Computed values

Hg2GeSe4 in No. 82, gap: HSE06, wavelength: 589, thickness: 500 by r2SCAN+rVV10 -> computed Kane energy EP of the lowest direct interband transition 5.39 eV
Cu2MgSiSe3S in No. 8 by r2SCAN meta-GGA -> computed Kane energy EP of the lowest direct interband transition 2.59 eV
tetragonal strontium magnesium tungstate, gap: G0W0, wavelength: 365, thickness: 500 by r2SCAN meta-GGA -> computed Kane energy EP of the lowest direct interband transition 0.00 eV
Sb3AsTe6 in No. 11 by r2SCAN+rVV10 -> computed Kane energy EP of the lowest direct interband transition 0.52 eV